Simulation summary

compound	system	method	peak thermoelectric power factor per relaxation time at 300 K [×10¹⁰ W/(m K² s)]	peak thermoelectric power factor per relaxation time at 600 K [×10¹⁰ W/(m K² s)]	peak thermoelectric power factor per relaxation time at 900 K [×10¹⁰ W/(m K² s)]
cubic lutetium pyrogermanate	electrons	r2SCAN + spin-orbit coupling	2.4	6.5	12